Simulation summary

With r2SCAN, we obtain for AgCr2Se4 (Fd-3m) a compression modulus of 72 GPa. Calculations on the (001) facet of Fe₂Ir intermetallic (C2/m) (17.5 Å thick) with r2SCAN yield a computed VBM–CBM gap of 0.0 eV. Calculations on NbW₃Co₈ intermetallic (P4̄m2) with LDA (remark: doubtful: it includes the strain energy of another functional's geometry) yield a formation energy of -0.1 eV per atom. With r2SCAN, we obtain for V₄ZnC₂S (P6̄m2) a formation energy of -0.7 eV per atom. With r2SCAN+SOC, we obtain for ScZr2Co9 (R-3m) a MAE density of 1.61 MJ/m³, a magnetocrystalline energy of 0.18 meV per magnetic atom, a μ₀H_a of 4.8 T, a magnetic hardness parameter √(K/(μ₀M_s²)) of 1.70, an upper bound on (BH)_max of 138 kJ/m³ and a spin part of the magnetisation of 0.83 T. Calculations on the Al₀.₅₆₂₅In₀.₄₃₇₅As/Al₀.₁₈₇₅In₀.₈₁₂₅P heterojunction, strained to InP (001) with HSE06+SOC yield a CBO (Al0.1875In0.8125P relative to Al0.5625In0.4375As) of -0.062 eV, a VBO (Al0.5625In0.4375As relative to Al0.1875In0.8125P) of 0.210 eV, a computed energy gap of Al0.5625In0.4375As of 1.528 eV and a computed energy gap of Al0.1875In0.8125P of 1.676 eV. Calculations on PtZn₂Al intermetallic (P6₃/mmc) with r2SCAN yield a G of 54 GPa and a Young's modulus (Y) of 144 GPa. Calculations on delafossite AgAlO₂ (R3̄m) (+0.75% uniaxial deformation along [112̄0]) with HSE06 yield a threshold energy for strong absorption (10 per micrometer) of 4.224 eV, a reflectance at 589 nm of 13.27 %, a refractive index at 589 nm of 2.146, a k at 589 nm of 0.000, a refractive index at 193 nm of 1.836 and a k at 193 nm of 1.278. With r2SCAN, we obtain for LaPdGa₂Si (lanthanum palladium gallium silicide) (Imm2) a lowest ω_opt(Γ) (< 0 if imaginary) of 39.51 cm^-1. With r2SCAN, we obtain for In₅Ga₄Sn intermetallic (Cm) a compression modulus of 45 GPa. With HSEsol, we obtain for MgCdSe₂ (magnesium cadmium selenide) (Pna2₁) a static dielectric constant ε_0 of 8. With r2SCAN, we obtain for BaCaGaF₇ (barium calcium gallium fluoride) (P2/c) a single-crystal elastic constant C44 of 22.7 GPa, a single-crystal elastic constant C55 of 22.9 GPa, a single-crystal elastic constant C66 of 37.8 GPa, a single-crystal elastic constant C15 of -4.5 GPa, a single-crystal elastic constant C25 of 6.1 GPa and a single-crystal elastic constant C35 of -3.7 GPa.